First-principles data

Formula & Symmetry & System & Functional & Conductivity with 10¹⁹ electrons per cm³ at 900 K by AMSET [S/cm] \\
\hline
Tl$_2$Ni$_2$O$_7$ & Fd$\bar{3}$m & temperature: 900, bands: hse06, carriers: electrons, doping: 19 & AMSET without the carriers' screening of phonons (r²SCAN's bands fitted to HSE06's, with spin-orbit coupling) & 2 \\